Calculated properties

With SevenNet-l3i5 (machine-learned potential), we obtain for Rh3Co3Al2 (space group P-6m2) a volume of the unit cell (8 atoms) of 103.3 Å³ and a volume per atom of 12.91 Å³.

Calculations on TlRe3Te4Cl2 (space group P-1) with r2SCAN+rVV10 yield a volume of the unit cell (20 atoms) of 543.6 Å³.

With r²SCAN, we obtain for phi-AgIn2 a volume of the unit cell (12 atoms) of 269.2 Å³.

Calculations on BiInO2Te (space group I4mm) with SevenNet-l3i5 (machine-learned potential) yield a volume of the unit cell of 195.2 Å³ and a number of formula units Z of 2.

Calculations on PbCdTe2 (space group R-3m) with GGA-PBEsol yield a volume of the unit cell (hexagonal axes, Z = 3) of 361.1 Å³.

Calculations on Fe2ZrS7 (space group Pmn2_1) with r2SCAN+rVV10 yield a volume of the unit cell of 336.6 Å³ and a number of formula units Z of 2.

With LAK, we obtain for MgZnTe2 (space group P-4m2) a volume of the unit cell of 129.5 Å³ and a number of formula units Z of 1.

Calculations on Au2GaBS4 (space group I-4) with r2SCAN+rVV10 yield a volume of the unit cell of 292.2 Å³ and a number of formula units Z of 2.

Calculations on Co2CrSi Heusler alloy with RPBE yield a volume of the unit cell (16 atoms) of 182.8 Å³ and a volume per atom of 11.43 Å³.

Calculations on YAlC (space group Cmcm) with vdW-DF-cx yield a volume of the unit cell (12 atoms) of 192.4 Å³.

Calculations on InGa3Sb2As2 (space group Amm2) with OFR2 yield a volume of the unit cell of 428.2 Å³ and a number of atoms in the cell of 16.

Calculations on Ga2PBi (space group I-42d) with GGA-PBEsol yield a volume of the unit cell (16 atoms) of 401.5 Å³ and a volume per atom of 25.10 Å³.

Calculations on Mg2Cd3Se5 (space group R-3m) with r²SCAN yield a volume of the unit cell (hexagonal axes) of 660.7 Å³ and a number of atoms in the cell of 30.

With r²SCAN, we obtain for δ-Al3Ni2 (space group P-3m1) a volume of the unit cell of 67.59 Å³ and a number of atoms in the cell of 5.

Calculations on CaCu2O4 (space group I4_1/a) with r2SCAN+U yield a volume of the unit cell (28 atoms) of 306.0 Å³ and a volume per atom of 10.93 Å³.

Calculations on SrO (strontium monoxide) (space group P4/nmm) with r2SCAN+rVV10 yield a volume of the unit cell (Z = 2) of 65.05 Å³.

Calculations on Y2NiO4 (space group I4/mmm) with r²SCAN yield a volume of the unit cell of 166.2 Å³ and a number of atoms in the cell of 14.

Calculations on W3AlC2 (space group P6_3/mmc) with PET-OMat-S (machine-learned potential) yield a volume of the unit cell (Z = 2) of 150.2 Å³.

With r²SCAN, we obtain for MnSn2 (manganese distannide) (space group I4/mcm) (remark: doubtful) a volume of the unit cell of 258.2 Å³, a number of atoms in the cell of 12 and a volume per atom of 21.51 Å³.

Calculations on rutile germanium(IV) oxide (space group P4_2/mnm) with GGA-PBEsol yield a volume of the unit cell of 56.55 Å³ and a number of formula units Z of 2.

Calculations on Al2TeSBr2 (space group P-1) with HSE06+D3 yield a volume of the unit cell (Z = 2) of 376.4 Å³.

With r²SCAN, we obtain for Ca2Mg2AsTe2Cl (space group Imm2) a volume of the unit cell (Z = 2) of 436.4 Å³.

With GGA-PBEsol, we obtain for BaNbMnAs2 (space group I-4m2) a volume of the unit cell of 217.3 Å³ and a number of atoms in the cell of 10.

Calculations on CuHg2AlTe4 (space group I-4) with HSE06 yield a volume of the unit cell of 498.1 Å³ and a number of atoms in the cell of 16.

Calculations on ScAl2N3 (space group Imm2) with r²SCAN yield a volume of the unit cell of 140.1 Å³ and a number of atoms in the cell of 12.

With r2SCAN+rVV10, we obtain for SiAsS (space group P-1) a volume of the unit cell of 139.4 Å³, a number of formula units Z of 2 and a volume per atom of 23.24 Å³.

With AM05, we obtain for zinc-blende CdS (space group F-43m) a volume of the unit cell of 200.8 Å³ and a number of formula units Z of 4.

With PET-OMat-S+D3(BJ) (machine-learned potential), we obtain for Mg2Ga2S5 (space group P-3m1) a volume of the unit cell (Z = 1) of 179.2 Å³.

With GGA-PBEsol, we obtain for LaBi (lanthanum monobismuthide) (space group P4/mmm) a volume of the unit cell (Z = 1) of 61.80 Å³.

With r²SCAN, we obtain for La2Cu2O5 (space group Pbam) a volume of the unit cell (18 atoms) of 223.4 Å³ and a volume per atom of 12.41 Å³.

With GGA-PBE, we obtain for Sc2PtCu (space group Fm-3m) a volume of the unit cell of 282.1 Å³ and a number of atoms in the cell of 16.

Calculations on Ca3TbMn4O12 (space group Pm) with PBE+U yield a volume of the unit cell of 220.8 Å³ and a number of formula units Z of 1.